Calculated properties

At the r2SCAN level, monoclinic Bi4O5Br2 [P21, no. 4] shows a volume of the conventional unit cell of 901.6 Å³, a number of atoms in the cell of 44 and a volume per atom of 20.49 Å³. At the HSEsol+SOC level, K2NiF4-type Rb2ZnF4 [I4/mmm] shows a volume of the conventional unit cell (14 atoms) of 228.1 Å³. At the PBEsol level, triclinic GaAlIn4P4Sb2 [P1, no. 1] shows a volume of the conventional unit cell of 314.1 Å³ and a number of atoms in the cell of 12. According to PET-OMAD-S (machine-learned potential), InGa2AlP4 [Cm] has a volume of the conventional unit cell of 343.6 Å³ and a number of formula units Z of 2. According to r2SCAN, hexagonal Sc7As3 [P63mc, no. 186] has a volume of the conventional unit cell of 419.6 Å³, a number of atoms in the cell of 20 and a volume per atom of 20.98 Å³. According to r2SCAN+D4, orthorhombic Zn2TeCl2 [P212121, no. 19] has a volume of the conventional unit cell (Z = 4) of 514.2 Å³ and a volume per atom of 25.71 Å³. At the r2SCAN+rVV10 level, triclinic BeHAsO4·H2O [P1, no. 1] shows a volume of the conventional unit cell (10 atoms) of 97.50 Å³. At the PBE level, orthorhombic AuTe2I [Pmma, no. 51] shows a volume of the conventional unit cell (8 atoms) of 258.8 Å³. According to r2SCAN, rhombohedral Nb8In7KF48 [R-3, no. 148] has a volume of the conventional unit cell (hexagonal axes, 192 atoms) of 3652 Å³ and a volume per atom of 19.02 Å³. According to r2SCAN+SOC, orthorhombic Pt3Zn3Rh2 [C222, no. 21] has a volume of the conventional unit cell (Z = 2) of 227.5 Å³ and a volume per atom of 14.22 Å³. At the r2SCAN level, tetragonal RhRuTiSc [P4mm, no. 99] shows a volume of the conventional unit cell of 61.92 Å³ and a number of atoms in the cell of 4. According to PET-OMat-S (machine-learned potential), ThGa12 [Fm-3m] has a volume of the conventional unit cell (Z = 4) of 1200 Å³. At the r2SCAN level, tetragonal PdCoCaSi2 [I-4m2, no. 119] shows a volume of the conventional unit cell (10 atoms) of 162.8 Å³. At the HSE06+D3 level, trigonal palladium thiophosphate (Pd3P2S8) [P-3m1, no. 164] shows a volume of the conventional unit cell (Z = 1) of 283.3 Å³. According to LAK, AlB2-type molybdenum diboride has a volume of the conventional unit cell (Z = 1) of 26.79 Å³. According to OFR2, trigonal AlGa2NAs2 [P-3m1, no. 164] has a volume of the conventional unit cell (Z = 1) of 91.88 Å³. According to GFN1-xTB (tight binding), rhombohedral Pb4MgSe5 [R-3m, no. 166] has a volume of the conventional unit cell (hexagonal axes, Z = 3) of 744.2 Å³ and a volume per atom of 24.81 Å³. According to r2SCAN, hexagonal Zn2Ni [P-62m, no. 189] has a volume of the conventional unit cell of 111.3 Å³ and a number of formula units Z of 3. At the PBEsol level, cubic ZnRh2Nb [Fm-3m, no. 225] shows a volume of the conventional unit cell of 230.6 Å³ and a number of atoms in the cell of 16. According to r2SCAN, orthorhombic Ga4CuCa [Cmcm, no. 63] has a volume of the conventional unit cell (Z = 4) of 425.8 Å³. At the PET-OMat-S (machine-learned potential) level, trigonal ordered In0.25Ga0.375Al0.375P [P3m1, no. 156] shows a volume of the conventional unit cell of 355.2 Å³, a number of atoms in the cell of 16 and a volume per atom of 22.20 Å³. At the r2SCAN level, monoclinic PdNa2O3 [C2/m, no. 12] shows a volume of the conventional unit cell of 264.4 Å³ and a number of atoms in the cell of 24. According to PET-OMat-S (machine-learned potential), tetragonal Pb2C [I-4m2, no. 119] has a volume of the conventional unit cell of 308.3 Å³ and a number of atoms in the cell of 12. According to r2SCAN, trigonal NiZn2K3Na3O6 [P31m, no. 157] has a volume of the conventional unit cell of 303.5 Å³ and a number of atoms in the cell of 15.